Simulation summary

Crystal  Symmetry  Theory  Remark  ω<sub>max</sub>(Γ) [1/cm]
Cs<sub>2</sub>K<sub>2</sub>ZnAs<sub>2</sub> (cesium potassium zinc arsenide)  #166  r2SCAN meta-GGA  without LO-TO splitting  324